Simulation summary

Mg2Cd2TeSe3 (C2) (shells: Se 4p Te 5p) was studied in PBEsol-1/2 on Se 4p and Te 5p, where its difference between the direct and fundamental band gaps (PBEsol-1/2 on Se 4p and Te 5p) equals 0.00 eV.